With r2SCAN, we obtain for AmTeO5 (P-1) an unsigned on-site spin magnetic moment (Am, w/ SOC) of 4.29 Bohr magnetons.
Calculations on Bi2NiRhO6 (P21/c) with r2SCAN+U yield an unsigned on-site spin magnetic moment (Ni, w/ SOC) of 1.65 Bohr magnetons, an unsigned on-site spin magnetic moment (Rh, w/ SOC) of 0.27 Bohr magnetons and a spin contribution to the total magnetic moment with SOC of 1.04 μB per formula unit.
With r2SCAN, we obtain for Sr2AlOsO6 (Fm-3m) an unsigned on-site spin magnetic moment (Os, w/ SOC) of 1.24 Bohr magnetons.
Calculations on Ta2Fe (P-3m1) with r2SCAN yield an unsigned on-site spin magnetic moment (Fe, w/ SOC) of 1.99 Bohr magnetons.
Calculations on MnFeI6 (C2/m) with r2SCAN+U+rVV10 yield an unsigned on-site spin magnetic moment (Mn, w/ SOC) of 4.39 Bohr magnetons, an unsigned on-site spin magnetic moment (Fe, w/ SOC) of 3.84 Bohr magnetons and an unsigned on-site spin magnetic moment (I, w/ SOC) of 0.12 Bohr magnetons.
Calculations on Ni4RhPt4 (I4/mmm) with r2SCAN yield an unsigned on-site spin magnetic moment (Ni, w/ SOC) of 0.97 Bohr magnetons, an unsigned on-site spin magnetic moment (Rh, w/ SOC) of 1.02 Bohr magnetons, an unsigned on-site spin magnetic moment (Pt, w/ SOC) of 0.37 Bohr magnetons and a spin contribution to the total magnetic moment with SOC of 6.01 μB per formula unit.
Calculations on LiU2PuS4 (P2/m) with r2SCAN yield an unsigned on-site spin magnetic moment (U, w/ SOC) of 2.24 Bohr magnetons and an unsigned on-site spin magnetic moment (Pu, w/ SOC) of 4.68 Bohr magnetons.
With r2SCAN+rVV10, we obtain for KNaTaCl6 (P-31c) an unsigned on-site spin magnetic moment (Ta, w/ SOC) of 0.54 Bohr magnetons and a spin contribution to the total magnetic moment with SOC of 0.98 μB per formula unit.
With r2SCAN, we obtain for Hf5Fe4Co (P4/mmm) an unsigned on-site spin magnetic moment (Fe, w/ SOC) of 1.03 Bohr magnetons and an unsigned on-site spin magnetic moment (Co, w/ SOC) of 1.33 Bohr magnetons.
With r2SCAN, we obtain for V2AlSb3 (P-4m2) an unsigned on-site spin magnetic moment (V, w/ SOC) of 0.50 Bohr magnetons.
Calculations on BaEuMgBi2 (Cmc21) with r2SCAN+rVV10 yield an unsigned on-site spin magnetic moment (Eu, w/ SOC) of 6.88 Bohr magnetons and a spin contribution to the total magnetic moment with SOC of 6.98 μB per formula unit.
Calculations on K2CeNpN4 (P2/m) with r2SCAN yield an unsigned on-site spin magnetic moment (Np, w/ SOC) of 0.98 Bohr magnetons.